Computed values

rigid-ion Morse (force field) predicts that trigonal Sn$_2$ZrBa$_3$O$_9$ [P$\bar{3}$m1] has a cell volume V of 214.2 Å³, a number of atoms in the cell of 15 and a volume per atom of 14.28 Å³. r2SCAN meta-GGA predicts that orthorhombic AlBaLiTe$_3$ [Cmcm] has a unit cell volume (24 atoms) of 764.4 Å³. r2SCAN meta-GGA predicts that monoclinic CaGeP$_2$O$_8$ [C2/m] has a volume of the conventional unit cell of 276.5 Å³, a number of formula units Z of 2 and a volume per atom of 11.52 Å³. r2SCAN meta-GGA gives tetragonal FeRh$_2$Sb [I4/mmm] a volume of the unit cell (Z = 2) of 119.0 Å³. optPBE-vdW gives cubic InNiIrSc [F$\bar{4}$3m] a unit cell volume of 264.8 Å³, a number of formula units Z of 4 and a volume per atom of 16.55 Å³. r2SCAN meta-GGA gives tetragonal Rh$_5$Hf$_4$Y [P4/mmm] a conventional cell volume (Z = 1) of 179.1 Å³. r2SCAN meta-GGA predicts that trigonal Ti$_5$HfAl$_2$N$_9$H$_2$ [P3m1] has a cell volume (19 atoms) of 186.2 Å³. PW91 predicts that tetragonal LaB$_2$ [I4/mmm] has a unit cell volume of 113.9 Å³ and a number of atoms in the cell of 6. r2SCAN+rVV10 predicts that K3Pb2CeSe6 [C2/m] has a volume of the conventional unit cell of 728.6 Å³, a number of atoms in the cell of 24 and a volume per atom of 30.36 Å³. WC predicts that orthorhombic NbHfGe$_4$ [F222] has a unit cell volume (Z = 4) of 399.4 Å³. r2SCAN meta-GGA gives LaRuC2 [Cmcm] a cell volume V (16 atoms) of 229.4 Å³ and a volume per atom of 14.33 Å³. MS0 gives tetragonal Au$_2$LaGe$_2$ [I4/mmm] a volume of the conventional unit cell of 204.4 Å³ and a number of atoms in the cell of 10. r2SCAN meta-GGA predicts that tetragonal LaCaSi$_4$ [I$\bar{4}$m2] has a volume of the conventional unit cell of 256.3 Å³ and a number of formula units Z of 2. r2SCAN meta-GGA gives monoclinic Cu$_4$O [P2/m] a cell volume V of 446.8 Å³ and a number of formula units Z of 8. r2SCAN+rVV10 predicts that Sr2HfSe4 [Pbca] has a cell volume (Z = 4) of 815.1 Å³ and a volume per atom of 29.11 Å³. GGA-PBE gives tetragonal Rh$_2$BaB$_2$ [I4/mmm] a volume of the unit cell (10 atoms) of 176.5 Å³ and a volume per atom of 17.65 Å³.